First-principles data

Ba2CaAsO6 (space group Fm-3m) | r2SCAN | ħω_p: 1.60 eV | r.m.s. Fermi speed: 1.58 ×10⁵ m/s | bulk resistivity × electron mean free path: 32.7 ×10⁻¹⁶ Ω m² | degree of spin polarization of the current: -100 %
Ce2OBr3 (space group C2/m) | r2SCAN+rVV10 shifted to the HSE06 gap | calculated onset–gap separation (E_onset − E_gap): 0.29 eV | direct absorption onset at α = 10 μm⁻¹: 1.59 eV | linear absorption coefficient (direct transitions, 589 nm): 7.0 per μm | photovoltaic efficiency limit of a 0.5 μm film from direct optical transitions: 24.0 %